DFT results

We ran DFT (r2SCAN) on a disordered solid solution of Ba₂VAsO₇ in No. 2 and found that its formation energy is -2.7 eV/atom.

When La₂FeC in No. 71 is calculated with r2SCAN+rVV10, the formation energy is -0.1 eV/atom.

We ran DFT (r2SCAN) on Cu₂TiSn in No. 123 and found that its formation energy is -0.1 eV/atom.

We ran MACE-MPA-0 (machine-learned potential) on TaS2 in Pa-3 (remark: doubtful: it includes the strain energy of another functional's geometry) and found that its formation energy is -0.6 eV/atom. Experimentally, TaS2 (phase not stated) has a formation enthalpy of -354 kJ/mol (298.15 K).

When SnSTe in No. 166 is calculated with DFT (LDA), the formation energy is -0.2 eV/atom.

We ran BLYP on trilead tetraoxide (Pb₃O₄) in No. 135 and found that its formation energy is -1.1 eV/atom. Measurements on it find a formation enthalpy of -1.088 eV/atom (tetragonal, 298 K).

We ran PBE+D3 on orthorhombic cesium sulphate and found that its formation energy is -1.9 eV/atom. Measurements on it find a formation enthalpy of -1443 kJ/mol, or -2.1366 eV/atom (298 K).

We ran DFT (r2SCAN) on SrTaCu₂As₃ in No. 115 and found that its formation energy is -0.4 eV/atom.

We ran DFT-PBEsol on HfTiZnIn in No. 99 and found that its formation energy is -0.2 eV/atom.

We ran DFT (r2SCAN) on Ca₃Al₂Si₃O₁₂ garnet and found that its formation energy is -3.3 eV/atom. Experiment gives Ca3Al2Si3O12 (Ia-3d) a formation enthalpy of -6638.3 kJ/mol, or -3.4401 eV/atom (grossular, 298 K).

When Hf₂SnSe₄Te₂ in No. 12 is calculated with r2SCAN-L (remark: doubtful: it includes the strain energy of another functional's geometry), the formation energy is -0.9 eV/atom.

When Fr₂NaAsBr₆ in No. 225 is calculated with DFT (r2SCAN), the formation energy is -1.5 eV/atom.

When ordered Mg₀.₂₅Hg₀.₇₅S₀.₅Se₀.₅ in No. 160 is calculated with hybrid DFT (HSE06) (remark: doubtful: it includes the strain energy of another functional's geometry), the formation energy is -0.5 eV/atom.

We ran MACE-MPA-0 (machine-learned potential) on Cu₂In₂SnSb in No. 160 and found that its formation energy is 0.0 eV/atom.

We ran r2SCAN+SOC on V2TaWGe8 in P-1 and found that its formation energy is 0.0 eV/atom.

We ran DFT (r2SCAN) on ZrAg₂Zn in No. 99 and found that its formation energy is -0.1 eV/atom.